r2SCAN meta-GGA gives LaTi2GaC (P4/mmm) a volume of the conventional unit cell (5 atoms) of 95.41 Å³ and a volume per atom of 19.08 Å³.
DFT (PBE) predicts that SrIr2Be2 (I4/mmm, #139) has a unit-cell volume of 162.4 Å³, a number of atoms in the cell of 10 and a volume per atom of 16.24 Å³.
HSE06 hybrid DFT predicts that Sr3P2 (R-3, #148) has a unit cell volume (hexagonal axes, 60 atoms) of 2154 Å³.
r²SCAN+rVV10 gives RbCaTmBr6 (P-31c, #163) a volume of the unit cell (18 atoms) of 662.4 Å³.
BLYP predicts that CdCN2 (R-3m, #166) has a cell volume (hexagonal axes, 12 atoms) of 171.9 Å³ and a volume per atom of 14.32 Å³.
SevenNet-0 (machine-learned potential) gives Li2TaNbO6 (R3, #146) a volume of the unit cell (hexagonal axes) of 348.2 Å³ and a number of formula units Z of 3.
r²SCAN+rVV10 gives Cs4CdBi2 (P4_2/mnm, #136) a volume of the conventional unit cell of 691.7 Å³ and a number of formula units Z of 2.
DFT-LDA gives LiIrSe2 (P-3m1, #164) a unit cell volume (Z = 1) of 68.86 Å³.
PET-MAD-S 1.6+D3(BJ) (machine-learned potential) gives SrBaNBr (R-3m) a conventional cell volume (hexagonal axes) of 634.5 Å³ and a number of atoms in the cell of 24.
r²SCAN+rVV10 gives Ba2CaSnSe4 (P2/m, #10) a unit-cell volume (Z = 1) of 249.3 Å³.
optB88-vdW gives Mg3MoO6 (R3, #146) a conventional cell volume (hexagonal axes, Z = 3) of 324.9 Å³ and a volume per atom of 10.83 Å³.
r2SCAN meta-GGA predicts that BeGeAsP (I2_12_12_1, #24) has a volume of the unit cell of 297.4 Å³ and a number of formula units Z of 4.
r2SCAN meta-GGA predicts that Sc6Sn2C (Fm-3m, #225) has a unit cell volume of 743.0 Å³ and a number of formula units Z of 4.
r2SCAN meta-GGA predicts that TiWC (I4_1md, #109) has a conventional cell volume (24 atoms) of 299.7 Å³ and a volume per atom of 12.49 Å³.
r2SCAN meta-GGA gives MoAlO2 (R-3m, #166) a cell volume (hexagonal axes, Z = 3) of 132.0 Å³.
r2SCAN meta-GGA predicts that CsCdP (P-6m2, #187) has a cell volume of 98.30 Å³ and a number of formula units Z of 1.
HSE06+D3 predicts that Cd3BeTe4 (P-43m) has a volume of the conventional unit cell of 239.9 Å³ and a number of atoms in the cell of 8.
r2SCAN meta-GGA predicts that La2BCl (R-3m, #166) has a unit cell volume (hexagonal axes) of 312.2 Å³ and a number of formula units Z of 3.
DFT (PBEsol) gives Ti6PdIn (Pm-3, #200) a volume of the conventional unit cell (Z = 1) of 131.3 Å³.
r²SCAN+U predicts that MnCrOF2 (P21) has a cell volume V of 488.8 Å³ and a number of formula units Z of 8.
r²SCAN+U gives SrNi(SeO4)2 (R-3) a unit cell volume (hexagonal axes) of 455.8 Å³ and a number of formula units Z of 3.
PBE+U predicts that EuHfCu7 (C2/m) has a volume of the unit cell (36 atoms) of 549.0 Å³.
r2SCAN meta-GGA predicts that Zn3TeS2 (I2_12_12_1, #24) has a unit cell volume (Z = 4) of 486.1 Å³.
GFN1-xTB (tight binding) predicts that Si6Ge5C (Cm) has a conventional cell volume (24 atoms) of 493.0 Å³.